| Crystal | Space group | Case | Functional | Remark | Result |
|---|---|---|---|---|---|
| Ca2Pd(PO4)2 | C2/m | - | r²SCAN | elastically unstable | elastic constant (C44) -20.8 GPa; elastic constant (C55) 33.0 GPa; elastic constant (C66) 21.4 GPa; elastic constant (C15) -7.9 GPa; elastic constant (C25) 8.7 GPa; elastic constant (C35) -6.3 GPa |
| Ta5W4Ru | P4/mmm | - | r²SCAN | - | permittivity at 633 nm (ε1) -3.5; permittivity at 633 nm (ε2) 22 |
| AlTaZr4 | Amm2 | - | PET-MAD-S 1.6 (machine-learned potential) | - | shear modulus (Hill average) 28.63 GPa; Young's modulus (Hill average) 78.20 GPa; highest zone-centre vibration of the computed cell 262.4 cm⁻¹; Poisson's ratio (Hill average) 0.366; longitudinal speed of sound in a polycrystal 4.228 km/s; transverse speed of sound in a polycrystal 1.945 km/s |
| CrSb(10-10) with a BaMoO3(110) overlayer | - | - | r²SCAN+rVV10 | - | shortest distance across 1.88 Å; contact potential -1.49 eV |
| In4Ni3 | C2/m | - | r²SCAN | - | interband ε2 (3 eV) 17; interband ε2 (5 eV) 6.2 |
| BiNbHf2 | P4/mmm | - | r²SCAN | - | resistivity times mean free path along worst axis 17.5 ×10⁻¹⁶ Ω m² |
| trigonal Mo2HfO8 | P-31c | - | r²SCAN+rVV10 | - | nearest neighbours (Mo–O) 1.71 Å; nearest neighbours (Hf–O) 2.06 Å |
| Re3Ru | Imm2 | -2.4% uniaxial strain along [001] | PET-OMat-S (machine-learned potential) | - | volume 15 Å³ per atom |